First-principles data

| crystal | space group | case | theory | remark | result |
|---|---|---|---|---|---|
| chalcopyrite AgInS2 | I-42d | (101) surface, ending in S over In, from the bulk band edges | HSE06 | - | surface electron affinity χ 4.96 eV |
| LaCuSe2 | #14 | - | r²SCAN | - | single-crystal elastic constant C46 -3.7 GPa |
| MgW4O12 | #1 | - | r²SCAN+U | - | net magnetization 0.03 μ_B/atom |
| Tl2SnAs2S6 | #147 | - | r²SCAN+rVV10 | - | shortest As–S distance 2.25 Å; shortest Sn–S distance 2.57 Å; shortest Tl–S distance 3.21 Å |
| chalcopyrite silver gallium telluride | - | Te vacancy (V_Te) | r²SCAN+rVV10 with HSE06 band edges | - | no-phonon line energy for hole trapping by the defect in charge state -1 0.64 eV; average vibrational quantum for hole capture by a center of charge -1 16 meV |
| SrCo4Al8 | #139 | - | r²SCAN | - | computed energy gap 0.00 eV |
| W5Mn | #65 | - | PBEsol+DMFT | - | largest persistent d-electron local moment in the paramagnet 1.364 μB; largest instantaneous d-shell magnetic moment 2.291 μB; quasiparticle mass enhancement factor m*/m_b 1.979 |
| ZnSnSb2 | I-42d | - | r²SCAN+rVV10 | - | electric field gradient V_zz at Sb -26.1 ×10²¹ V/m²; asymmetry parameter η of the Sb EFG tensor 0.60; Sb quadrupolar coupling magnitude 342 MHz; highest-frequency Sb NQR line 96.7 MHz |
| Ca2YMgS4 | #10 | - | r²SCAN | - | average partial charge on calcium by Bader partitioning 1.45 e; average partial charge on yttrium by Bader partitioning 1.85 e; average partial charge on magnesium by Bader partitioning 1.72 e; average partial charge on sulfur by Bader partitioning -1.62 e |
| TiNbPdAl | #99 | - | r²SCAN | - | Nb quadrupolar coupling magnitude 12.5 MHz; highest-frequency Nb NQR line 2.07 MHz; electric field gradient V_zz at Pd 2.99 ×10²¹ V/m²; asymmetry parameter η of the Pd EFG tensor 0.50; Pd quadrupolar coupling magnitude 47.8 MHz; highest-frequency Pd NQR line 13.7 MHz |
| Ba5Re3O15I | #185 | - | HSE06 | - | computed direct band gap 2.94 eV; computed E_g (with SOC) 2.79 eV |
| RbNpSbO6 | #74 | - | r²SCAN | - | size of the spin moment per neptunium atom with spin-orbit interaction included 0.94 μB |
| TiAgAl | P63/mmc | - | HISS | - | softest optical mode frequency at q = 0 (negative if unstable) 88.28 cm⁻¹ |
| MgScAlO4 | #160 | - | r²SCAN | - | bulk/shear modulus ratio 2.23; longitudinal speed of sound 9.02 km/s; sound velocity v_T (shear mode) 4.78 km/s; Debye velocity 5.35 km/s; Debye temperature T_D 721 K; minimum phonon thermal conductivity 2.1 W/m·K |
| Ca3Mg2Cu2As4 | P-3m1 | - | r²SCAN+SOC | The undoped crystal's own electrons and holes change the coefficient by 10 μV/K or more up to 10¹⁸ per cm³ at 600 K and up to 10¹⁹ at 900 K, and the second set's often at heavier doping and lower temperature too. Those values hang on the gap, and on giving electrons and holes the same relaxation time. r2SCAN usually makes a gap too narrow. HSE06 gives these bands a gap of 0.87 eV | undoped Seebeck coefficient at room temperature in the density-of-states scattering model 773 uV/K; undoped Seebeck coefficient at 600 K in the density-of-states scattering model 426 uV/K; undoped Seebeck coefficient at 900 K in the density-of-states scattering model 319 uV/K |
| PtIn6Ga2O8 | Fm-3m | - | r²SCAN | - | average volume of platinum atoms by Bader partitioning 25.7 Å^3; average volume of indium atoms by Bader partitioning 16.4 Å^3; average volume of gallium atoms by Bader partitioning 9.1 Å^3; average volume of oxygen atoms by Bader partitioning 13.8 Å^3 |
| NaPbB5O9 | P21/c | O vacancy, site 4e at 0.43 0.63 0.73 | DD-RSH-CAM | further charges may be stable | charge-state transition level (2+/0) referenced to the VBM 4.89 eV; charge-state transition level (2+/0) under the CBM 2.96 eV |
| Ca2RhGe2 | #127 | - | r²SCAN | - | ε_2 at 3 eV excluding the intraband (Drude) term 8.6; ε_2 at 5 eV excluding the intraband (Drude) term 7.3 |
| a-B-Ca-Si-Al-O (cation ratio B:Ca:Si:Al = 53:20:18:9) | - | - | r²SCAN with HSE06's shift | a learned potential made the glass | computed optical band gap E_g from the Tauc plot 6.912 eV; n at 633 nm 1.574 |
| RuVO3 | #148 | - | r²SCAN | - | density of electronic states g(E) within roughly 0.2 eV on either side of the Fermi level 0.611 states/eV per atom; spin polarization P close to the Fermi level 99.87 %; largest on-site spin moment 1.527 μB |
| SrIr2In9 | P6/mmm | - | TM | - | density of electronic states g(E) within roughly 0.4 eV on either side of the Fermi level 0.293 states/eV per atom |
| Na3Ag2AuF6 | #12 | -1.6% equibiaxial strain in (001) | MS-PBEl | - | mean atomic volume 15.8 A^3/atom |
| a-Ta-Nb-Si-O (cation ratio Ta:Nb:Si = 64:27:9) | - | - | r²SCAN+rVV10 | a learned potential made the glass | isochoric specific heat capacity from harmonic phonons at 500 K 0.411 J g⁻¹ K⁻¹; isochoric specific heat capacity from harmonic phonons at 600 K 0.427 J g⁻¹ K⁻¹ |
| KScGe2Cl8 | P-1 | - | r²SCAN+rVV10 | - | mean atomic volume 26.6 A^3/atom |